Computed values

DFT (r2SCAN) predicts that Pr2MgReO6 [P21/c] (remark: 4f moments left out) has a total magnetic moment of 0.00 μB/formula unit.
DFT (PBE) predicts that triclinic CuWO₄ [No. 2] (remark: other calculations of this phase find no net moment) has a total magnetic moment of 0.99 μB/formula unit.
DFT (r2SCAN) predicts that Ti₄CrGe₃ [No. 140] has a total magnetic moment of 0.00 μB/formula unit.
DFT (PBEsol) predicts that Co7Pt [P-6m2] has a total magnetic moment of 11.65 μB/formula unit.
r2SCAN+rVV10 gives Au₂HfS₃ [No. 164] a total magnetic moment of 0.00 μB/formula unit.
DFT (r2SCAN) gives NaPtTeO₆ [No. 163] a total magnetic moment of 1.00 μB/formula unit.
r2SCAN+U predicts that ZnMo₂O₂(P₂O₇)₂ [No. 114] has a total magnetic moment of 0.00 μB/formula unit.
DFT (PBE) predicts that CsCl-type RhBe has a total magnetic moment of 0.00 μB/formula unit.
r2SCAN+rVV10 predicts that rock-salt LaS has a total magnetic moment of 0.00 μB/formula unit.
DFT (PBE) gives TaMnCo₂As₂ [No. 122] a total magnetic moment of 4.00 μB/formula unit.
DFT (r2SCAN) gives AcAuNb₂O₇ [No. 123] a total magnetic moment of 0.00 μB/formula unit.
r2SCAN+rVV10 predicts that NaCuS [No. 63] has a total magnetic moment of 0.00 μB/formula unit.
r2SCAN+rVV10 gives Nb2Se3 [P63/mmc] a total magnetic moment of 0.00 μB/formula unit.
DFT (PBEsol) predicts that Hf₂WVO₈ [No. 12] (remark: another spin order may be lower) has a total magnetic moment of 2.78 μB/formula unit.
DFT (r2SCAN) predicts that GdAg₉Au₁₇ [No. 8] (remark: the magnetic order is undecided) has a total magnetic moment of 0.00 μB/formula unit.
DFT (r2SCAN) gives Co₂Pt₃Ni₃ [No. 6] (remark: another spin order may be lower) a total magnetic moment of 7.42 μB/formula unit.